Calculated properties

Compound & Space group & Method & avg. distance from Ga to its 4 NNs [Å] & avg. distance from Al to its 4 NNs [Å] \\
\hline
AlGa₃S₄Te₂ & Cm & r²SCAN & 2.390 & 2.366 \\